Simulation summary

r2SCAN predicts that Pd$_{6}$TaHf (P4/mmm, #123) has a unit cell volume (8 atoms) of 124.1 Å³ and a volume per atom of 15.51 Å³.
RPBE gives AuPt (P4/mmm, #123) a unit cell volume (Z = 1) of 34.58 Å³ and a volume per atom of 17.29 Å³.
HSE06 predicts that PdNa$_{2}$H$_{4}$ (I4/mmm, #139) has a cell volume V of 185.1 Å³ and a number of formula units Z of 2.
HSE06 gives BaSiN$_{2}$ (I$\bar{4}$2d, #122) a volume of the unit cell of 229.1 Å³ and a number of atoms in the cell of 16.
PBE predicts that Co2NiSi6 (P-3m1) has a volume of the conventional unit cell of 116.4 Å³ and a number of atoms in the cell of 9.
r2SCAN gives CdAu2F8 (P4/mcc) a unit cell volume of 341.7 Å³ and a number of atoms in the cell of 22.
r2SCAN+rVV10 predicts that Cu$_{4}$SrAs$_{2}$ (R$\bar{3}$m, #166) has a unit-cell volume (hexagonal axes, 21 atoms) of 348.0 Å³.
r2SCAN+U gives ULi$_{2}$O$_{4}$ (R$\bar{3}$m, #166) a volume of the conventional unit cell (hexagonal axes) of 238.3 Å³, a number of formula units Z of 3 and a volume per atom of 11.35 Å³.
HSE06 predicts that Au$_{3}$AgO$_{6}$ (P1, #1) has a volume of the conventional unit cell of 131.8 Å³ and a number of atoms in the cell of 10.
PBEsol predicts that melonite (NiTe$_{2}$) has a conventional cell volume of 65.36 Å³ and a number of formula units Z of 1.
r2SCAN gives TcReZr (Imma, #74) a unit-cell volume of 206.4 Å³, a number of atoms in the cell of 12 and a volume per atom of 17.20 Å³.
LDA+SOC gives MgCaPH (P4/nmm, #129) a unit-cell volume (Z = 2) of 129.1 Å³ and a volume per atom of 16.14 Å³.
LDA gives 1T-SnSe$_{2}$ (P$\bar{3}$m1, #164) a cell volume V (3 atoms) of 73.94 Å³.
CHGNet 0.3.0 (machine-learned potential) gives ZnRuSr$_{2}$O$_{6}$ (C2/m, #12) a unit cell volume of 253.6 Å³, a number of formula units Z of 2 and a volume per atom of 12.68 Å³.
SevenNet-0+D3(BJ) (machine-learned potential) gives rhombohedral BiI$_{3}$ a volume of the conventional unit cell (hexagonal axes, 24 atoms) of 1003 Å³.
r2SCAN predicts that Ga$_{4}$BAs$_{4}$Sb (R3m, #160) has a unit-cell volume (hexagonal axes) of 663.9 Å³ and a number of formula units Z of 3.
rev-vdW-DF2 predicts that 1T-WSe$_{2}$ has a volume of the unit cell (Z = 1) of 61.61 Å³ and a volume per atom of 20.54 Å³.
WC predicts that K$_{2}$CAs$_{2}$ (I4/mmm, #139) has a cell volume V of 405.7 Å³ and a number of atoms in the cell of 10.
LDA predicts that NiSb (Fm$\bar{3}$m, #225) has a conventional cell volume of 135.9 Å³ and a number of formula units Z of 4.
r2SCAN predicts that layered perovskite Nb$_{2}$LaLiO$_{7}$ (I$\bar{4}$m2, #119) has a unit cell volume of 294.5 Å³ and a number of atoms in the cell of 22.
SevenNet-l3i5 (machine-learned potential) gives La$_{2}$LiO$_{3}$H (Immm, #71) a cell volume V of 175.5 Å³ and a number of atoms in the cell of 14.
HSE06+D3 gives Ba$_{5}$B$_{3}$O$_{9}$F (Pnma, #62) a volume of the conventional unit cell (72 atoms) of 1127 Å³.
r2SCAN+rVV10 gives Ge$_{4}$H$_{8}$N$_{2}$S$_{2}$ (C2/c, #15) a volume of the conventional unit cell (Z = 4) of 910.3 Å³.
HSE06 predicts that karrooite (Ti$_{2}$MgO$_{5}$) has a conventional cell volume (Z = 4) of 360.3 Å³ and a volume per atom of 11.26 Å³.